{"compound": "Ba2Si5N8", "space_group": "Pmn21", "system": "interstitial Si", "method": "hybrid DFT (HSE06)", "remark": "further charges may be stable", "trap level E_t − E_v (4+/2+) [eV]": 1.38, "trap depth E_c − E_t (4+/2+) [eV]": 2.75, "trap level E_t − E_v (2+/+) [eV]": 2.83, "trap depth E_c − E_t (2+/+) [eV]": 1.30, "trap level E_t − E_v (+/0) [eV]": 2.92, "trap depth E_c − E_t (+/0) [eV]": 1.20}
{"compound": "La3As2O7Cl", "space_group": "P4_2/mnm", "method": "hybrid DFT (HSE06)", "electronic contribution to the dielectric constant": 3.45, "refraction index": 1.86, "birefringence": 0.015, "below-gap reflectance": 0.090, "electronic polarizability [Å³ per formula unit]": 25.5}
{"compound": "Nb6Zn7", "space_group": "R-3m", "method": "DFT (r2SCAN)", "rigidity modulus [GPa]": 99.2, "Young's modulus [GPa]": 247, "negative ratio of transverse to axial strain": 0.25, "density [g/cm³]": 8.40, "inverse volume compressibility [GPa]": 162, "universal anisotropy": 0.03}
{"compound": "Cs18Ti4O17", "space_group": "P21/c", "method": "hybrid DFT (HSE06)", "computed band-gap energy [eV]": 2.4}
{"compound": "Pb4SnTeS4", "space_group": "R3m", "method": "r²SCAN+rVV10", "Sn–S nearest-neighbor distance [Å]": 2.91, "Pb–S nearest-neighbor distance [Å]": 2.97, "Sn–Te nearest-neighbor distance [Å]": 3.12}
{"compound": "Hf6InAl", "space_group": "P4/mmm", "system": "Pb_Al defect, 1 in 4", "method": "r²SCAN+rVV10", "electronic density of states near the Fermi level (within about 0.4 eV) [states/eV per atom]": 0.804}
{"compound": "SrInO6I", "space_group": "P312", "system": "on the lattice of RaInO6I", "method": "DFT (r2SCAN)", "low-frequency dielectric constant": 14}
{"compound": "LaZnAl", "space_group": "Pnma", "method": "DFT (r2SCAN)", "remark": "metallic, and in good metals electrons carry most of the heat", "B/G": 1.33, "speed of longitudinal sound waves [km/s]": 4.45, "transverse sound velocity [km/s]": 2.73, "average acoustic velocity [km/s]": 3.01, "θ_Debye [K]": 315, "minimum lattice thermal conductivity [W/(m K)]": 0.68}
{"compound": "Rh(111) deposited on Mg2Si(111)", "method": "r²SCAN+rVV10", "minimum interfacial distance [Å]": 2.40, "interface dipole potential [eV]": 2.33}
{"compound": "Rh4Ni", "space_group": "Immm", "method": "MACE-MPA-0 (machine-learned potential)", "remark": "without LO-TO splitting", "highest-frequency Γ mode without LO–TO splitting [cm^-1]": 198}
{"compound": "Ta5Mo3", "space_group": "Cmmm", "method": "DFT (PBEsol)", "V/N [Å^3/atom]": 17}
{"compound": "KAlBr6", "space_group": "P1", "method": "r²SCAN with spin–orbit coupling", "r2SCAN band gap with spin-orbit coupling [eV]": 2.38}